DFT results

formula	symmetry	case	functional	remark	result	experiment
PtS	P42/mmc	-	r2SCAN+rVV10	-	bulk modulus K 150 GPa	-
trigonal SiC$_{3}$	P31m, #157	-	DFT (LDA)	-	formation energy 0.3 eV/atom	-
MgIn2GeO6	R3	-	DFT-r2SCAN	-	mass per unit volume 6.38 g/cm^3; formation energy ΔE$_{cp}$ relative to the most competing phases 39 meV per atom; energy of cohesion 4.78 eV/atom	-
tetragonal Ta$_{4}$Sb	I4/m, #87	-	DFT-r2SCAN	-	L* 78; a* coordinate in CIELAB color space -1; CIELAB b* -4; CIELAB chroma C* 4	-
monoclinic VNbW$_{2}$C$_{2}$	Pm, #6	-	HISS	-	density of states within about 0.2 eV of the Fermi energy 0.352 states/eV per atom	-
orthorhombic Sc$_{6}$Fe$_{2}$In	Immm, #71	-	DFT-r2SCAN	-	maximum ρλ over the transport axes 61.9 ×10⁻¹⁶ Ω m²; spin polarisation of the current 29 %	-
hexagonal HfNiPd$_{2}$	P6$_{3}$/mmc, #194	-	DFT-r2SCAN	-	magnetic moment 0.0 μ_B/atom	-
silver indium selenide (AgInSe$_{2}$)	-	slab cut parallel to the (11-20) plane, roughly 9 angstroms thick, using the ordered phase's crystallographic axes, outermost selenium atoms replaced by sulfur	DFT-PBEsol	-	valence band maximum below the vacuum level 5.5 eV	-
monoclinic Fr$_{2}$SiTe$_{4}$	C2/m, #12	-	r2SCAN+rVV10	-	average Bader volume per Fr atom 46.1 Å³; average Bader volume per Si atom 15.7 Å³; average Bader volume per Te atom 49.5 Å³	-
trigonal CoPtF$_{6}$	P-31c, #163	-	r2SCAN+U	-	rms vibrational amplitude of cobalt along a single axis at T = 298 K 0.085 angstrom; rms vibrational amplitude of platinum along a single axis at T = 298 K 0.073 angstrom; rms vibrational amplitude of fluorine along a single axis at T = 298 K 0.107 angstrom	-
tetragonal Sr$_{2}$Fe$_{2}$OS$_{2}$Br$_{2}$	I4/mmm, #139	-	DFT-HSE06	without LO-TO splitting	top zone-centre optical mode 307 cm-1	-
tetragonal Li$_{2}$BaP$_{2}$	I4/mmm, #139	-	r2SCAN+rVV10	-	volume per atom 20 Å³ per atom	-
orthorhombic MgCd$_{2}$SSe$_{2}$	Immm, #71	-	PET-MAD-S 1.6 (machine-learned potential)	-	volume per atom 21 Å³ per atom	-
monoclinic YWN$_{3}$	C2/c, #15	thulium incorporated on the yttrium sublattice, at (0, 0.09, 0.25), Wyckoff 4e, for the growth condition that minimizes the defect's E$_{f}$	r2SCAN with HSE06 band edges	-	formation energy at the VBM for charge state +2 0.46 eV; formation energy at the VBM for charge state +1 0.10 eV; formation energy at the VBM for charge state 0 0.10 eV	-
orthorhombic CaMg$_{6}$In$_{6}$	Immm, #71	-	DFT-r2SCAN	-	spectral width of the hyperbolic regime 0.00 eV; mean imaginary dielectric constant ε₂ due to interband transitions at wavelengths of 800 to 2500 nm 66	-
Sc3Zr3FeSb2	P-62m	-	DFT-r2SCAN	-	Bader partial charge averaged over Sc sites 1.30 e; Bader partial charge averaged over Zr sites 0.83 e; Bader partial charge averaged over Fe sites -2.42 e; Bader partial charge averaged over Sb sites -1.99 e	-
Nb3Cr	P4/mmm	-	DFT-PBEsol	without LO-TO splitting	top zone-centre optical mode 274 cm-1	-
monoclinic CdBiO$_{2}$F	P2$_{1}$/m, #11	-	HSE06+BSE	-	lowest direct exciton binding energy 0.525 eV; excitation energy of the lowest-lying bright excitonic state 3.494 eV; n$_{BSE}$(589 nm) 2.186	-
hexagonal BaAu$_{4}$In$_{6}$	P-6m2, #187	-	DFT-r2SCAN	-	L* 87; a* coordinate in CIELAB color space 2; CIELAB b* 2; CIELAB chroma C* 3	-
tetragonal V$_{6}$InGa	P4/mmm, #123	(111) surface plane	DFT-r2SCAN	may be polar	surface formation energy 2.2 J/m^2	-
tetragonal bismuth oxytelluride (Bi$_{2}$O$_{2}$Te)	I4/mmm, #139	(110)-plane biaxial strain: -1.6%	PBEsol+D3	-	density of states within about 0.2 eV of the Fermi energy 0.059 states/eV per atom	-
monoclinic Cs$_{6}$H$_{2}$BrF$_{3}$	C2/m, #12	-	DFT-HSE06	-	calculated band gap 4.4 eV	-
ErAuSn (110) [F-43m]/Sr$_{2}$TiO$_{4}$ (001) [I4/mmm] junction	-	-	r2SCAN+rVV10	-	interfacial work of separation 1.20 J/m^2; minimum distance across the interface d$_{min}$ 2.08 angstrom; interfacial dipole 2.89 eV	-
triclinic C$_{12}$H$_{32}$Br$_{2}$NiO$_{4}$S$_{6}$	P-1, #2	-	DFT-HSE06	-	calculated band gap 3.6 eV	-
trigonal PbGeSi	P-3m1, #164	(0001)-plane biaxial strain: +2.4%, cell clamped out of plane	PET-MAD-S 1.6 (machine-learned potential)	-	E$_{strain}$ 11.60 meV per atom; average in-plane stress (tensile positive) 2.796 GPa	-
monoclinic ScZr$_{5}$N$_{6}$	C2/m, #12	-	DFT-r2SCAN	-	calculated band gap 0.0 eV	-
tetragonal TiRh$_{2}$Pd	P4/mmm, #123	-	DFT-r2SCAN	-	formation energy -0.6 eV/atom	-
cubic CdSnBi$_{2}$	Fm-3m, #225	at 3 GPa	DFT-r2SCAN	-	volume per atom 27 Å³ per atom	-
Cl2 Cu1 H4 O4 Pb2	P4mm, #99	-	r2SCAN+rVV10	-	energy above hull (E$_{hull}$) 5 meV per atom; energy of cohesion 3.78 eV/atom; mass per unit volume 5.51 g/cm^3; energy of formation including the spin-orbit interaction -1.135 eV/atom	density 5.41 g/cm³ (diaboleite, calculated from unit cell, X-ray)
monoclinic Gd$_{2}$Te$_{4}$O$_{11}$	C2/c, #15	-	DFT-r2SCAN	-	m$_{e}$* 2.40 m0	-
orthorhombic K$_{3}$AsSe$_{2}$S$_{2}$	Pnma, #62	-	DFT-HSE06	-	calculated direct gap E$_{g}$^dir 2.74 eV; mass per unit volume 2.78 g/cm^3; formation energy ΔE$_{cp}$ relative to the most competing phases -3 meV per atom	-
trigonal RaMgPH	P3m1, #156	(0001)-plane biaxial strain: -1%	HSEsol	-	volume per atom 22 Å³ per atom	-